First-principles data

crystal; space group; theory; result
ZrPd2Pt; No. 63; r2SCAN; magnetic moment per formula unit 0.00 μB
YBiO; No. 139; r2SCAN+rVV10; net magnetic moment 0.00 μB per formula unit